orthorhombic NbNiAs(001) surface in Pnma, thickness t = 7.2 Å; PBEsol+DMFT; Sommerfeld coefficient γ 5.706 mJ/(mol K²)
tetragonal MoTaN in P4/nmm; PBEsol+DMFT; Sommerfeld coefficient γ 5.217 mJ/(mol K²)
monoclinic Cr4Fe in C2/m; PBEsol+DMFT; Sommerfeld coefficient γ 33.300 mJ/(mol K²)
Co2Ag2CuIr in C2/m; PBEsol+DMFT; Sommerfeld coefficient γ 102.90 mJ/(mol K²)